DFT-r2SCAN gives Al3Mg (space group R-3m) a total magnetization per formula unit of 0.00 Bohr magnetons.